Computed values

crystal; space group; functional; remark; result
MgIn₂SnS₄; I4̄2m; r²SCAN+rVV10; -; "volume of the conventional unit cell 390.6 Å³; number of atoms in the cell 16; volume per atom 24.41 Å³"
CaCuGa; Imm2; DFT (r2SCAN); -; volume of the conventional unit cell (36 atoms) 697.7 Å³
Ca3La2Ge4; P21/c; DFT (r2SCAN); -; volume of the conventional unit cell (18 atoms) 479.7 Å³
Au₃Ag₄In₅; Cm; DFT-PBE; -; "volume of the conventional unit cell 505.7 Å³; number of formula units Z 2"
Zn₂SSe; Cm; DFT-PBEsol; -; "volume of the conventional unit cell 499.1 Å³; number of formula units Z 6"
Sc₃CuAg₂Se₆; P3̄1m; MACE-MPA-0 (machine-learned potential); -; "volume of the conventional unit cell 255.3 Å³; number of atoms in the cell 12"
SrMg2InSn; I4mm; optB88-vdW; -; volume of the conventional unit cell (10 atoms) 284.2 Å³
MnZnGe; P4/nmm; SevenNet-0 (machine-learned potential); not the ground state; "volume of the conventional unit cell 90.81 Å³; number of atoms in the cell 6"
NaSr₄Y(BO₃)₄; P2/m; hybrid DFT (HSE06); -; volume of the conventional unit cell (22 atoms) 275.2 Å³
potassium metagallate; P6₃/mmc; DFT (LDA); -; "volume of the conventional unit cell 92.32 Å³; number of atoms in the cell 8"
vacancy-ordered double perovskite rubidium hexachlorostannate; Fm3̄m; SCAN; -; "volume of the conventional unit cell 1035 Å³; number of atoms in the cell 36"
Cu₂Sn; P4/nmm; r²SCAN+rVV10; -; "volume of the conventional unit cell (6 atoms) 92.76 Å³; volume per atom 15.46 Å³"
CaSn3Se4; Pm-3m; SCAN+rVV10; -; "volume of the conventional unit cell 213.7 Å³; number of atoms in the cell 8"
Sr2GaSbO6; P4/mmm; DFT (r2SCAN); -; "volume of the conventional unit cell (Z = 1) 123.7 Å³; volume per atom 12.37 Å³"
Sc₅Si₆; Cmmm; DFT (r2SCAN); -; "volume of the conventional unit cell 390.7 Å³; number of formula units Z 2"
Mg₅Rh₆Ge; Immm; DFT (r2SCAN); -; "volume of the conventional unit cell 346.6 Å³; number of formula units Z 2"
Mg₁₄CuMnO₁₆; P4/mmm; MACE-MPA-0 (machine-learned potential); -; volume of the conventional unit cell (Z = 1) 313.0 Å³
KCdPS₄; I4̄; r²SCAN+rVV10; -; "volume of the conventional unit cell 339.1 Å³; number of atoms in the cell 14"
rutile titanium dioxide; -; DFT (LDA); -; "volume of the conventional unit cell (Z = 2) 60.35 Å³; volume per atom 10.06 Å³"
SrCaCu₂O₄; P4/mmm; vdW-DF-cx; -; "volume of the conventional unit cell 98.24 Å³; number of formula units Z 1"
Ag₄Cu; P4/nmm; DFT-PBEsol; -; "volume of the conventional unit cell 156.4 Å³; number of formula units Z 2; volume per atom 15.64 Å³"
Sm₂SnI₂; R3̄m; r²SCAN+rVV10; -; "volume of the conventional unit cell (hexagonal axes, Z = 3) 545.9 Å³; volume per atom 36.39 Å³"
MnAu₅Al; P4/mmm; DFT-PBEsol; -; volume of the conventional unit cell (7 atoms) 120.0 Å³
InGa₂Al₂Sb₅; R3m; DFT-PBEsol; -; "volume of the conventional unit cell (hexagonal axes) 901.6 Å³; number of atoms in the cell 30; volume per atom 30.05 Å³"
TlInP₂Se₆; P1̄; revPBE+D3; D3 may have made this false; volume of the conventional unit cell (Z = 2) 536.6 Å³
MgBi; P6₃/mmc; DFT (r2SCAN); -; "volume of the conventional unit cell (4 atoms) 111.7 Å³; volume per atom 27.92 Å³"
In₅PAs₂Sb₂; C2/m; vdW-DF-cx; -; volume of the conventional unit cell (20 atoms) 499.2 Å³
Hg2SeO2F2; P2/c; r²SCAN+D4; -; "volume of the conventional unit cell 248.1 Å³; number of formula units Z 2"
B5PAs4; R3m; GFN1-xTB (tight binding); -; "volume of the conventional unit cell (hexagonal axes) 385.2 Å³; number of formula units Z 3"
Li₂BeSi; Imm2; SevenNet-l3i5 (machine-learned potential); -; "volume of the conventional unit cell (Z = 2) 95.03 Å³; volume per atom 11.88 Å³"
Hg₂PCl; R3m; DFT-PBE; -; "volume of the conventional unit cell (hexagonal axes) 361.3 Å³; number of formula units Z 3; volume per atom 30.11 Å³"
RhPS; P2₁3; r²SCAN+rVV10; -; "volume of the conventional unit cell 180.4 Å³; number of atoms in the cell 12"